DFT results

Within DFT (r2SCAN), CaIr$_{2}$In$_{2}$ [I4/mmm] (+2% [001] uniaxial strain) is found to have a density of states within about 0.2 eV of the Fermi energy of 0.427 states/eV per atom, a strain energy per atom of 2.378 meV/atom and a σ (uniaxial, tension positive) of 1.688 GPa. A random alloy of Nb0.75Cr0.25B2 [P6/mmm] was studied in DFT (r2SCAN), where its enthalpy of mixing equals 5.7 meV/atom, its enthalpic interaction parameter equals 0.091 eV per shared site, its crystallographic density D$_{x}$ equals 6.41 g/cm³ and its V/V$_{Vegard}$ − 1 equals 1.6 %. Within r2SCAN+rVV10, Fm-3m CaSe(100)/Pbam PbZrO$_{3}$(001) is found to have a work of separation of 1.44 J m⁻², a minimum interfacial distance of 2.50 angstrom and a dipole-induced potential shift at the interface of 0.911 eV. Within PBEsol+DMFT at 600 K with a fixed double counting, paramagnetic, Fe$_{5}$Co$_{3}$ [Im-3m] is found to have a PM-state E$_{gap}$ (DMFT) of 0.0 eV, a maximum DMFT instantaneous local moment √⟨m_z²⟩ of 2.60 Bohr magnetons and a max. long-lived local moment m$_{z}$ (DMFT, PM phase) of 2.28 Bohr magnetons.